CaLaO$_{2}$(O$_{2}$) (Cm, #8) by r²SCAN → elastic constant (C46) 1.2 GPa
K2NiF4-type Pr$_{2}$NiO$_{4}$ by r2SCAN+U → elastic constant (C11) 319 GPa, elastic constant (C12) 59.6 GPa, elastic constant (C13) 108 GPa, elastic constant (C33) 316 GPa, elastic constant (C44) 73.7 GPa, elastic constant (C66) 58.3 GPa
NbVPd4 (C2/m) by r²SCAN → elastic constant (C44) 78.5 GPa, elastic constant (C55) 36.5 GPa, elastic constant (C66) 93.3 GPa, elastic constant (C15) 17.4 GPa, elastic constant (C25) -32.6 GPa, elastic constant (C35) -31.0 GPa
MgAlCrS$_{4}$ (Imma, #74) by r²SCAN → elastic constant (C44) 57.0 GPa, elastic constant (C55) 54.4 GPa, elastic constant (C66) 34.4 GPa
Lu$_{2}$MoO$_{6}$ (C2/c, #15) by r²SCAN → elastic constant (C44) 51.4 GPa, elastic constant (C55) 69.5 GPa, elastic constant (C66) 36.3 GPa, elastic constant (C15) 26.1 GPa, elastic constant (C25) 1.2 GPa, elastic constant (C35) 3.7 GPa
RbNb(AsO$_{4}$)$_{2}$ (C2/m, #12) by r²SCAN → elastic constant (C46) -9.1 GPa
C$_{13}$H$_{14}$AgClN$_{2}$O$_{4}$S$_{2}$ (P-1, #2) by r2SCAN+rVV10 → elastic constant (C24) -3.6 GPa, elastic constant (C25) -4.2 GPa, elastic constant (C26) -4.3 GPa, elastic constant (C34) 2.6 GPa, elastic constant (C35) -8.7 GPa, elastic constant (C36) -2.3 GPa
SrZnO$_{2}$ (Pnma, #62) by r²SCAN → elastic constant (C11) 170 GPa, elastic constant (C12) 54.2 GPa, elastic constant (C13) 55.4 GPa, elastic constant (C22) 224 GPa, elastic constant (C23) 65.7 GPa, elastic constant (C33) 198 GPa
BaAg$_{2}$SnSe$_{2}$S$_{2}$ (C2, #5) by r2SCAN+rVV10 and r2SCAN → elastic constant (C11) 73.3 GPa, elastic constant (C12) 24.4 GPa, elastic constant (C13) 33.8 GPa, elastic constant (C22) 49.6 GPa, elastic constant (C23) 26.8 GPa, elastic constant (C33) 73.6 GPa
Cr$_{3}$Ge (Pm-3n, #223) by r²SCAN → elastic constant (C11) 225 GPa, elastic constant (C12) -1.8 GPa, elastic constant (C44) 99.7 GPa
Cu$_{2}$Ge (I4/mmm, #139) by r²SCAN (remark: elastically unstable) → elastic constant (C11) 119 GPa, elastic constant (C12) 129 GPa, elastic constant (C13) 106 GPa, elastic constant (C33) 246 GPa, elastic constant (C44) 63.2 GPa, elastic constant (C66) 26.2 GPa
Ca4HfN4 (P-1) by r²SCAN → elastic constant (C45) 10.0 GPa, elastic constant (C46) 2.0 GPa, elastic constant (C56) -0.8 GPa
Zr$_{4}$Ir (I4/m, #87) by r²SCAN → elastic constant (C11) 168 GPa, elastic constant (C12) 88.3 GPa, elastic constant (C13) 86.6 GPa, elastic constant (C33) 178 GPa, elastic constant (C44) 53.6 GPa, elastic constant (C66) 51.5 GPa
C4H5N2SCl (Cmcm) by r2SCAN+rVV10 (remark: elastically unstable) → elastic constant (C11) 58.4 GPa, elastic constant (C12) 29.2 GPa, elastic constant (C13) -1.1 GPa, elastic constant (C22) 25.2 GPa, elastic constant (C23) 3.3 GPa, elastic constant (C33) 23.0 GPa
BaMoON$_{2}$ (C222$_{1}$, #20) by r²SCAN → elastic constant (C11) 170 GPa, elastic constant (C12) 76.6 GPa, elastic constant (C13) 46.9 GPa, elastic constant (C22) 255 GPa, elastic constant (C23) 66.1 GPa, elastic constant (C33) 258 GPa
Ca$_{2}$LaTaO$_{6}$ (Pc, #7) by r²SCAN → elastic constant (C46) -5.3 GPa